Calculated properties

Al3 La3 Ru2 in C2/m, monoclinic by DFT (r2SCAN) => mean Bader charge (La) 1.19 e, mean Bader charge (Ru) -1.99 e, mean Bader charge (Al) 0.13 e
Mn2 Pt9 Sn1 in P4/mmm, tetragonal by DFT (r2SCAN) => mean Bader charge (Mn) 1.13 e, mean Bader charge (Pt) -0.39 e, mean Bader charge (Sn) 1.24 e